Computed values

When BaCaAs2O7 [P-1] is calculated with r²SCAN shifted to the HSE06 gap, the optical absorption edge at 1 μm⁻¹ (direct transitions only) is 6.16 eV, the theoretical absorption onset relative to the band gap is 0.39 eV, the optical absorption edge at 10 μm⁻¹ (direct transitions only) is 6.67 eV, the α_dir(589 nm) is 0.00 per μm and the ideal solar cell efficiency for a 0.5 μm thick absorber with direct absorption only is 0.0 %.
We ran r²SCAN+U shifted to the HSE06 gap on Ca2TaVO6 [P-1] and found that its optical absorption edge at 1 μm⁻¹ (direct transitions only) is 2.88 eV, its theoretical absorption onset relative to the band gap is 0.16 eV, its optical absorption edge at 10 μm⁻¹ (direct transitions only) is 2.88 eV, its α_dir(589 nm) is 0.00 per μm and its ideal solar cell efficiency for a 0.5 μm thick absorber with direct absorption only is 5.1 %.
We ran r²SCAN shifted to the HSE06 gap on monoclinic Rb₂ZrCl₂F₄ [C2/m] and found that its optical absorption edge at 1 μm⁻¹ (direct transitions only) is 6.71 eV, its theoretical absorption onset relative to the band gap is 0.05 eV, its optical absorption edge at 10 μm⁻¹ (direct transitions only) is 6.75 eV, its α_dir(589 nm) is 0.00 per μm and its ideal solar cell efficiency for a 0.5 μm thick absorber with direct absorption only is 0.0 %.
We ran r²SCAN shifted to the HSE06 gap on γ-Zn₃(PO₄)₂ and found that its optical absorption edge at 1 μm⁻¹ (direct transitions only) is 6.83 eV, its theoretical absorption onset relative to the band gap is 1.16 eV, its optical absorption edge at 10 μm⁻¹ (direct transitions only) is 7.49 eV, its α_dir(589 nm) is 0.00 per μm and its ideal solar cell efficiency for a 0.5 μm thick absorber with direct absorption only is 0.0 %.
When CaNiP4O12 [C2/c] is calculated with r²SCAN+U shifted to the HSE06 gap, the optical absorption edge at 1 μm⁻¹ (direct transitions only) is 6.20 eV, the theoretical absorption onset relative to the band gap is 0.09 eV, the optical absorption edge at 10 μm⁻¹ (direct transitions only) is 9.25 eV, the α_dir(589 nm) is 0.00 per μm and the ideal solar cell efficiency for a 0.5 μm thick absorber with direct absorption only is 0.0 %.
When monoclinic MgCoAs₂O₇ [P2₁/c] is calculated with r²SCAN+U shifted to the HSE06 gap, the optical absorption edge at 1 μm⁻¹ (direct transitions only) is 4.54 eV, the theoretical absorption onset relative to the band gap is 0.52 eV, the optical absorption edge at 10 μm⁻¹ (direct transitions only) is 5.70 eV, the α_dir(589 nm) is 0.00 per μm and the ideal solar cell efficiency for a 0.5 μm thick absorber with direct absorption only is 0.0 %.
We ran r²SCAN shifted to the HSE06 gap on CaMgS2 [R-3m] and found that its optical absorption edge at 1 μm⁻¹ (direct transitions only) is 4.73 eV, its theoretical absorption onset relative to the band gap is 0.93 eV, its optical absorption edge at 10 μm⁻¹ (direct transitions only) is 4.97 eV, its α_dir(589 nm) is 0.00 per μm and its ideal solar cell efficiency for a 0.5 μm thick absorber with direct absorption only is 0.0 %.
When AsO2 [C2/c] is calculated with r²SCAN shifted to the HSE06 gap, the optical absorption edge at 1 μm⁻¹ (direct transitions only) is 3.82 eV, the theoretical absorption onset relative to the band gap is 0.30 eV, the optical absorption edge at 10 μm⁻¹ (direct transitions only) is 4.27 eV, the α_dir(589 nm) is 0.00 per μm and the ideal solar cell efficiency for a 0.5 μm thick absorber with direct absorption only is 0.6 %.
When tetragonal BaPtCl₄ [I4̄m2] is calculated with r²SCAN+rVV10 shifted to the HSE06 gap, the optical absorption edge at 1 μm⁻¹ (direct transitions only) is 4.05 eV, the theoretical absorption onset relative to the band gap is 0.59 eV, the optical absorption edge at 10 μm⁻¹ (direct transitions only) is 5.70 eV, the α_dir(589 nm) is 0.00 per μm and the ideal solar cell efficiency for a 0.5 μm thick absorber with direct absorption only is 0.3 %.
When monoclinic Ca₂ScSbO₆ [C2/m] is calculated with r²SCAN shifted to the HSE06 gap, the optical absorption edge at 1 μm⁻¹ (direct transitions only) is 6.32 eV, the theoretical absorption onset relative to the band gap is 0.79 eV, the optical absorption edge at 10 μm⁻¹ (direct transitions only) is 6.55 eV, the α_dir(589 nm) is 0.00 per μm and the ideal solar cell efficiency for a 0.5 μm thick absorber with direct absorption only is 0.0 %.
When K2Be(C2O4)2 [Pnma] is calculated with r²SCAN shifted to the HSE06 gap, the optical absorption edge at 1 μm⁻¹ (direct transitions only) is 5.36 eV, the theoretical absorption onset relative to the band gap is 0.06 eV, the optical absorption edge at 10 μm⁻¹ (direct transitions only) is 6.11 eV, the α_dir(589 nm) is 0.00 per μm and the ideal solar cell efficiency for a 0.5 μm thick absorber with direct absorption only is 0.0 %.
We ran r²SCAN shifted to the HSE06 gap on monoclinic ZnH₂C₄O₄ [C2/c] and found that its optical absorption edge at 1 μm⁻¹ (direct transitions only) is 4.74 eV, its theoretical absorption onset relative to the band gap is 0.05 eV, its optical absorption edge at 10 μm⁻¹ (direct transitions only) is 4.98 eV, its α_dir(589 nm) is 0.00 per μm and its ideal solar cell efficiency for a 0.5 μm thick absorber with direct absorption only is 0.0 %.